Computed values

Formula; Symmetry; Theory; Remark; Result
triclinic C₁₆H₈F₈I₄S₂; P-1; r2SCAN+rVV10; -; "C 2p PDOS per atom integrated over occupied states 2.6; VBM-referenced center of mass of the occupied C 2p partial DOS -5.56 eV; H 1s PDOS per atom integrated over occupied states 0.7; VBM-referenced center of mass of the occupied H 1s partial DOS -5.65 eV; S 3p PDOS per atom integrated over occupied states 4.0; VBM-referenced center of mass of the occupied S 3p partial DOS -2.43 eV"
GaP(100) (F-43m)/InGaP₂(001) (P-4m2) [zincblende (100)] heterojunction, lattice match 3; -; r2SCAN+rVV10 with HSE06 band edges; not checked against measurements; "VBO (GaP relative to InGaP₂) -0.11 eV; CBO (GaP relative to InGaP₂) 0.32 eV"
monoclinic Mg₂Au₃Zn₄; C2/m; r2SCAN meta-GGA; -; density of states at the Fermi level 0.20 per eV per atom
tetragonal Cu₂HgSnS₄; I-42m; HSE06+SOC; -; "Seebeck coefficient α at 600 K without doping -400 μV/K; Seebeck coefficient α at 900 K without doping -251 μV/K"
monoclinic Ca₄PtIn; C2/c; r2SCAN meta-GGA; -; density of states at the Fermi level 0.62 per eV per atom
Ba2YbAg5S6; C2/m; HSE06 hybrid DFT; -; theoretical direct gap Eg^dir 0.95 eV
ScGa4AlSb6; P3m1; GGA-PBEsol; -; mh* (harmonic average over directions) 0.143 m_e
monoclinic Rb₂NpF₇; C2/c; r2SCAN+U; -; "distance to the convex hull 0.0 meV/atom; density ρ 5.53 g/cm3"
trigonal ordered In₀.₂₅Ga₀.₆₂₅Al₀.₁₂₅N; P3m1; GFN1-xTB (tight binding); -; average volume per atom 13.8 Å^3/atom
MgBe₂N₂(10-11) (P-3m1)/BaSiO₃(001) (P2₁2₁2₁) heterojunction; -; r2SCAN+rVV10 with HSE06 band edges; -; "VBO (MgBe₂N₂ relative to BaSiO₃) 3.07 eV; CBO (MgBe₂N₂ relative to BaSiO₃) 2.04 eV"
orthorhombic PuWB₄; Pbam; r2SCAN meta-GGA; -; "electric field gradient Vzz at W -11.0 ×10²¹ V/m²; tungsten electric field gradient (EFG) asymmetry parameter 0.22"
tetragonal BaLaZr₂O₅; P4/mmm; r2SCAN meta-GGA; -; average volume per atom 15.4 Å^3/atom
Pd(111)/Mo₂N(101) stack; -; r2SCAN+rVV10; this method failed its lab check; "W_sep 3.54 J/m²; adhesion energy Wad (capped at twice the metal's surface energy) 3.54 J/m²"
trigonal Cd₃Mg₃S₂Se₄; P-3m1; GGA-PBEsol; -; "density ρ 5.362 g/cm3; ⟨dNN⟩ 2.719 Å; a-axis length 3.866 Å; lattice constant c 18.91 Å; average nearest-neighbor distance at the 6-coordinate Mg site 2.727 Å"
tetragonal Mg₃(AsO₄)₂; I-4; r2SCAN shifted to the HSE06 gap; -; "optical absorption edge at 1 μm⁻¹ (direct transitions only) 5.81 eV; theoretical energy difference ΔE (absorption onset minus band gap) 0.37 eV; optical absorption edge at 10 μm⁻¹ (direct transitions only) 6.50 eV; α_dir(589 nm) 0.00 per μm; ideal solar cell efficiency for a 0.5 μm thick absorber with direct absorption only 0.0 %"
PbSe(100) (Fm-3m) covered by Pt(100) (Fm-3m); -; r2SCAN+rVV10 with HSE06 band edges; this method failed a lab check: a barrier's change between two metals on one substrate; φBp 0.456 eV